Task: estimate the WC result for Cd4MnS5 (R3m, no. 160).
Answer: volume of the unit cell (hexagonal axes) 729.1 Å³ and number of formula units Z 3

Q: What does GGA-PBEsol give for ordered Mg0.25Zn0.75S (Pm, no. 6)?
A: The volume of the unit cell is 160.5 Å³ and the number of atoms in the cell is 8.

Task: estimate the HSE result for MnFe2Ga3 (Cmmm, no. 65).
Answer: volume of the unit cell 168.3 Å³ and number of atoms in the cell 12

Task: estimate the r²SCAN result for TaIr5Zn2 (I4/mmm, no. 139).
Answer: volume of the unit cell (Z = 2) 227.8 Å³